According to DFT-HSE06, Ba8Cu8O19 (space group P1) has a max abs(m) in Cu atomic spheres of 0.61 Bohr magnetons and a max abs(m) in O atomic spheres of 0.16 Bohr magnetons.
At the DFT-HSE06 level, Sr3La(CN2)2F5 (space group Cm) shows a calculated Eg of 5.48 eV.
At the r2SCAN+rVV10 level, germanium monosulfide (space group P63mc) shows a Ge–S nearest-neighbor distance of 2.42 Å.
At the DFT-r2SCAN level, Hf4NiAuP2 (space group Pm) shows a plasma frequency of 2.93 eV, a root mean square (RMS) electron velocity on the Fermi surface of 3.17 ×10⁵ m/s, an electrical resistivity times electron MFP of 20.4 ×10⁻¹⁶ Ω m², a smallest principal plasma frequency of 1.67 eV, a maximum Drude plasma frequency of 4.34 eV and a ρ × λ (best axis) of 9.87 ×10⁻¹⁶ Ω m².
According to r2SCAN+rVV10, Ba2PdPt3Bi4 (space group P-4m2) has a Ba 5d PDOS at EF (states/eV/Ba atom) of 0.48, a Pd 4d PDOS at EF (states/eV/Pd atom) of 0.39, a Pt 5d PDOS at EF (states/eV/Pt atom) of 0.37, a Bi 6s PDOS at EF (states/eV/Bi atom) of 0.054 and a Bi 6p PDOS at EF (states/eV/Bi atom) of 0.56.
According to r2SCAN+rVV10, Y6BiAs2Te3 (space group C2/m) has an average interband ε₂ between 800 and 2500 nm of 15.
According to DFT-r2SCAN, CaCo2Si2 (space group I4/mmm) has an absolute value of the nuclear quadrupole coupling constant of cobalt of 31.0 MHz, a highest Co NQR frequency of 6.63 MHz, a Vzz(Si) of 2.59 ×10²¹ V/m² and an asymmetry parameter η of the Si EFG tensor of 0.00.
According to DFT-r2SCAN, HfNiIr (space group P63/mmc) has a bandgap calculated with spin–orbit coupling (SOC) of 0.00 eV.
According to DFT-r2SCAN, Y3Co4Al4 (space group I-43m) has an Y 4d PDOS at EF (states/eV/Y atom) of 0.70, a Co 3d PDOS at EF (states/eV/Co atom) of 0.85 and an Al 3p PDOS at EF (states/eV/Al atom) of 0.37.
At the DFT-r2SCAN level, the (110) surface of Co2TiGe (space group Fm-3m) (remark: on (110), next to Co and Ti) shows a dissociative chemisorption energy of NH3 with fragments on neighbouring sites at the r²SCAN level of -2.08 eV.
According to DFT-PBEsol, a substitutional Zr impurity at the Hf site (Zr_Hf) (15-fold site) in Hf5Si3 (space group P63/mcm) (10% Zr-doped) has a DOS near EF (about ±0.4 eV) of 0.483 states/eV per atom.
According to DFT-r2SCAN, MgRu6Si5 (space group Immm) has a calculated density of 8.50 g/cm^3, a signed distance to the hull of all other phases (positive above) of -24 meV per atom, a crystal binding energy relative to isolated atoms of 5.87 eV per atom and a Fermi-level density of states of 0.21 per eV per atom.